Simulation summary

1. monoclinic Mo$_{6}$ZrCs$_{8}$O$_{24}$ in #12: r2SCAN electron occupation of the 2p subshell per oxygen atom 4.8, occupied O 2p band center relative to the valence band maximum -1.56 eV
2. AuZn3 in Pmmn: r2SCAN electron occupation of the 5d subshell per gold atom 9.8, mean energy of the filled gold 5d states measured from the Fermi level -5.53 eV, electron occupation of the 3d subshell per zinc atom 10, mean energy of the filled zinc 3d states measured from the Fermi level -8.02 eV
3. Sc3Rh5Si2 in P4/mbm: r2SCAN electron occupation of the 3d subshell per scandium atom 1.7, mean energy of the filled scandium 3d states measured from the Fermi level -2.43 eV, electron occupation of the 4d subshell per rhodium atom 8.4, mean energy of the filled rhodium 4d states measured from the Fermi level -3.07 eV, electron occupation of the 3p subshell per silicon atom 2.7, mean energy of the filled silicon 3p states measured from the Fermi level -4.67 eV
4. orthorhombic Ag$_{2}$Rh$_{2}$La$_{5}$ in #64: r2SCAN electron occupation of the 4d subshell per silver atom 9.7, mean energy of the filled silver 4d states measured from the Fermi level -5.19 eV
5. C16H19ClO2S in P-1: r2SCAN+rVV10 electron occupation of the 3p subshell per sulfur atom 2.7, occupied S 3p band center relative to the valence band maximum -4.87 eV, electron occupation of the 3p subshell per chlorine atom 5.1, occupied Cl 3p band center relative to the valence band maximum -3.49 eV
6. monoclinic C$_{18}$H$_{17}$NO$_{4}$ in #4: r2SCAN+rVV10 electron occupation of the 2p subshell per nitrogen atom 3.4, occupied N 2p band center relative to the valence band maximum -5.85 eV
7. tetragonal Au$_{5}$Li$_{4}$ in #139: r2SCAN electron occupation of the 5d subshell per gold atom 9.8, mean energy of the filled gold 5d states measured from the Fermi level -4.59 eV
8. hexagonal Al$_{11}$MnLaO$_{19}$ in #186: r2SCAN+U electron occupation of the 3p subshell per aluminum atom 0.7, occupied Al 3p band center relative to the valence band maximum -5.25 eV, electron occupation of the 2p subshell per oxygen atom 5.2, occupied O 2p band center relative to the valence band maximum -4.10 eV